[r²SCAN with HSE06 band edges] ScGa3N4 (Cm), interstitial H, in the growth that favours it most: formation energy with the Fermi level at midgap = 0.83 eV
[r²SCAN with HSE06 band edges] Cu3In2GaSe6 (No. 5), Ga_{In}, Wyckoff position 2b at (0, 0.75, 0.5), most favourable chemical potential limit for the defect: formation energy with the Fermi level at midgap = 0.00 eV